Formula; Space group; Functional; Result
double perovskite Ba₂ScNbO₆; Fm-3m, No. 225; PBEsol; "volume of the unit cell 549.5 Å³; number of atoms in the cell 40"
tetragonal Li₄IClBr₂; I-4, No. 82; vdW-DF-cx; "volume of the unit cell 424.5 Å³; number of formula units Z 2"
WC-type HfS; -; optB88-vdW; "volume of the unit cell 34.39 Å³; number of atoms in the cell 2"
trigonal Ba₃TiSn₂O₉; P-3m1, No. 164; rigid-ion Morse (force field); volume of the unit cell (15 atoms) 204.1 Å³
LiAlTe2; I-42d; PET-OMAD-S (machine-learned potential); "volume of the unit cell 470.9 Å³; number of atoms in the cell 16"
monoclinic Fe₃Co₄Ni₅; P2/m, No. 10; MACE-MPA-0 (machine-learned potential); volume of the unit cell (12 atoms) 134.7 Å³
hexagonal Li₂BeSi; P6₃/mmc, No. 194; PBE; "volume of the unit cell (8 atoms) 110.7 Å³; volume per atom 13.84 Å³"
orthorhombic NiCu₃Ag₃Zn; Amm2, No. 38; MACE-MPA-0 (machine-learned potential); volume of the unit cell (16 atoms) 230.8 Å³
WMoSTe3; C2/m; rVV10; "volume of the unit cell 591.4 Å³; number of formula units Z 4; volume per atom 24.64 Å³"
Na2In2GeS6; Cc; r2SCAN+rVV10; volume of the unit cell (44 atoms) 1099 Å³
tetragonal Bi₂OS₂; P4/nmm, No. 129; HSE06+D3(BJ); "volume of the unit cell 208.4 Å³; number of formula units Z 2"
tetragonal RhPtAl₂; P4/mmm, No. 123; PBEsol; volume of the unit cell (Z = 1) 54.85 Å³